Computed values

formula & symmetry & system & method & remark & result \\
\hline
La4 P1 Se3 & Cmmm & - & r2SCAN+rVV10 & - & bulk modulus 75 GPa \\
TiBi & P4/nmm & sheet, 1 layer & rev-vdW-DF2 & - & cleavage energy 0.4 J/m² \\
LiAcCd2O4 & Cmcm & - & r2SCAN meta-GGA & - & field gradient Vzz (Ac) -14.0 ×10²¹ V/m²; field gradient's asymmetry (Ac) 0.95 \\
Br4 Cs4 Fr1 H1 & I4/m & -1.5% uniaxial deformation along [100] & HSE06 hybrid DFT & without LO-TO splitting & top optical phonon 399 cm⁻¹ \\
BaAgSnTe3 & P21/m & - & HSE06 hybrid DFT & - & theoretical band gap with spin-orbit coupling 0.00 eV \\
Al2 Co3 Si1 & P4/mmm & - & r2SCAN meta-GGA & - & volume 11 Å³ per atom \\
CaZrV2O8 & I-4m2 & - & r2SCAN meta-GGA & - & distance to the next valence band 0.13 eV \\
1T-HfTe2 & P-3m1 & - & r2SCAN+rVV10 & - & exfoliation energy 20.1 meV/Å²; exfoliation energy without the dispersion term 4.7 meV/Å² \\
Mg2InGa3 & C2/c & - & r2SCAN meta-GGA & - & states at the Fermi level per eV per atom of its element (In 5s) 0.12; states at the Fermi level per eV per atom of its element (In 5p) 0.37; states at the Fermi level per eV per atom of its element (Ga 4s) 0.12; states at the Fermi level per eV per atom of its element (Ga 4p) 0.38 \\
Mg2Sn3O8 & P63mc & - & r2SCAN meta-GGA & signs depend on the cell's orientation & second-harmonic coefficient (d33) -1.56 pm/V; second-harmonic coefficient (d31) 0.00 pm/V \\
Ge3 Si2 & R-3m & (0001) biaxial strain, ε = +1.5% & r2SCAN meta-GGA & - & lowest optical phonon at the zone centre (negative if imaginary) 55.83 cm⁻¹ \\
interface between Ru(0001) and RuB2(210) & - & - & r2SCAN+rVV10 & - & spacing 1.42 Å \\
SrCF & C2/m & (010) surface, 8.1 Å film & vdW-DF3-opt1 & - & surface electron affinity 1.6 eV \\
ZrSe2/SiH vdW heterojunction & - & - & HSE06 with r2SCAN's spin-orbit shift & - & theoretical lower sheet's gap 2.91 eV; theoretical upper sheet's gap 1.08 eV \\
marcasite CoS2 & - & double counting: fixed, bands: r2scan, kelvin: 600 & r2SCAN+DMFT at 600 K with a fixed double counting & - & magnetic ions' share of the states at the poorer edge of the gap by DMFT, taken as 0 if there is no gap or a wide band sets it 0.00 % \\
Co5 K1 Se8 & C2/m & - & r2SCAN meta-GGA & - & energy of formation -0.4 eV per atom \\
Mo3 Ti4 & Cm & - & r2SCAN meta-GGA & - & elastic constant (C46) 5.9 GPa \\
Ba1 Mg1 P2 Sr1 & Cmc21 & - & r2SCAN and r2SCAN+rVV10 & - & largest Pockels coefficient 2.82 pm/V; largest n3r 57.9 pm/V; largest n3r over the permittivity along the field 3.91 pm/V \\
Ti0.85W0.08Zr0.07O2.08 glass & - & - & r2SCAN+rVV10 & a learned potential made the glass & harmonic heat capacity (100 K) 0.216 J/(g K); harmonic heat capacity (150 K) 0.346 J/(g K); harmonic heat capacity (200 K) 0.450 J/(g K); harmonic heat capacity (250 K) 0.529 J/(g K); harmonic heat capacity (300 K) 0.587 J/(g K); harmonic heat capacity (400 K) 0.663 J/(g K) \\
Au2 Br6 Se1 & C2/c & - & r2SCAN+rVV10 & - & electrons per atom (filled shells, Au 5d) 9.7; band centre from the valence band top (filled shells, Au 5d) -2.46 eV; electrons per atom (filled shells, Se 4p) 3.2; electrons per atom (filled shells, Br 4p) 5.2; band centre from the valence band top (filled shells, Br 4p) -2.72 eV \\
Hg4 S1 Se2 Te1 & I-42m & - & r2SCAN + SOC & The undoped crystal's own electrons and holes change the coefficient by 10 μV/K or more up to 10¹⁹ per cm³ at 300 K, up to 10²⁰ at 600 K and up to 10²⁰ at 900 K, and the second set's often at heavier doping and lower temperature too. Those values, of which some even have their sign reversed, hang on the gap, and on giving electrons and holes the same relaxation time. r2SCAN usually makes a gap too narrow. HSE06 gives these bands a gap of 0.03 eV & undoped conductivity over relaxation time (300 K) 0.77 ×10¹⁸ per Ω m s; undoped conductivity over relaxation time (600 K) 2.1 ×10¹⁸ per Ω m s; undoped conductivity over relaxation time (900 K) 3.8 ×10¹⁸ per Ω m s \\
Nb2 O9 Sr3 V1 & P-3m1 & - & r2SCAN+U & - & mean electron mass 0.71 electron masses \\
Ca6 Ga5 Zn1 & Cmmm & - & r2SCAN meta-GGA & - & plasma frequency 5.51 eV; rms Fermi velocity 7.89 ×10⁵ m/s; resistivity times mean free path 13.5 ×10⁻¹⁶ Ω m²; lowest plasma frequency 4.82 eV; highest plasma frequency 5.84 eV; resistivity times mean free path along best axis 12.1 ×10⁻¹⁶ Ω m² \\
rhombohedral BiFeO3(11-20)/cubic ZnSe(110) & - & - & r2SCAN+rVV10 & - & shortest distance across 1.96 Å; interface dipole -0.719 eV \\